Simulation summary

Calculations on CeMnCl₆ in P2/c with r2SCAN+U yield a largest altermagnetic band splitting of 0.11 eV, an avg. altermagnetic splitting ΔE_avg of 0.018 eV and an E(lowest non-altermagnetic order) − E(lowest altermagnetic order) of 0.9 meV per magnetic atom.
Calculations on NiO in P6₃/mmc with r2SCAN+U yield a largest altermagnetic band splitting of 0.56 eV, an avg. altermagnetic splitting ΔE_avg of 0.119 eV and an E(lowest non-altermagnetic order) − E(lowest altermagnetic order) of 34.1 meV per magnetic atom.